ordered Mg2.5Zn0.5In in C2/m, neutral Zn-on-In antisite defect (Zn_In), simulation box of 32 atoms by LDA → near-Fermi-level density of states (DOS, window half-width ≈ 0.4 eV) 0.388 states/eV per atom
S2Se8Sn3Ta2 in P3m1 by LDA → near-Fermi-level density of states (DOS, window half-width ≈ 0.4 eV) 0.304 states/eV per atom
Se3SiTe3Y8 in R-3m, S atom occupying a Se lattice site (S_Se), 1/6 substitution by HSE06 → near-Fermi-level density of states (DOS, window half-width ≈ 0.4 eV) 0.359 states/eV per atom
Al5Cr in P6322, lattice fixed to that of MoAl5 by HSE06 → near-Fermi-level density of states (DOS, window half-width ≈ 0.4 eV) 0.196 states/eV per atom
RhScSi3 in Cmmm by rVV10 → near-Fermi-level density of states (DOS, window half-width ≈ 0.4 eV) 0.455 states/eV per atom
AuC2Hf4Zn in P-6m2, O atom occupying a C lattice site (O_C), 1/8 substitution by HSE06 → near-Fermi-level density of states (DOS, window half-width ≈ 0.4 eV) 0.417 states/eV per atom
gray tin (Sn) by MS2 → near-Fermi-level density of states (DOS, window half-width ≈ 0.4 eV) 0.075 states/eV per atom
C2CrMoTaV in Pm, 1/1 SL by r2SCAN+rVV10 → near-Fermi-level density of states (DOS, window half-width ≈ 0.4 eV) 0.627 states/eV per atom
γ-Ti3O5 in C2/c, +4.5% shear strain between [010] and [100] by GFN1-xTB (tight binding) (remark: doubtful: the average over energy may be far from the value at the Fermi level itself, and can even change the other way) → near-Fermi-level density of states (DOS, window half-width ≈ 0.4 eV) 1.369 states/eV per atom
AgGaTe2 in Amm2 by HSE06 → near-Fermi-level density of states (DOS, window half-width ≈ 0.4 eV) 0.153 states/eV per atom
TiTa5Al2C4 in P-3m1, neutral C vacancy (next to 3 Ta and 3 Ti), 48-atom cell by PBEsol → near-Fermi-level density of states (DOS, window half-width ≈ 0.4 eV) 0.268 states/eV per atom
Sr3Ru2O7 in I4/mmm by r2SCAN → near-Fermi-level density of states (DOS, window half-width ≈ 0.4 eV) 0.260 states/eV per atom, spin polarization near the Fermi level -80.86 %, maximum site-projected spin moment 1.429 μB